DFT results

r²SCAN + SOC run on Cd2(SO4)(OH)2 (C2/c, No. 15), hole carriers finished: maximum PF/τ at room temperature = 11 ×10¹⁰ W/(m K² s), maximum PF/τ at 600 K = 20 ×10¹⁰ W/(m K² s), maximum PF/τ at 900 K = 24 ×10¹⁰ W/(m K² s)
HSE06 + SOC run on indium oxyfluoride (Fddd, No. 70), conduction electrons finished: Seebeck coefficient (1e+18 cm⁻³ doping, 300 K) = -329 uV/K, Seebeck coefficient (1e+19 cm⁻³ doping, 300 K) = -148 uV/K, Seebeck coefficient (1e+20 cm⁻³ doping, 300 K) = -40 uV/K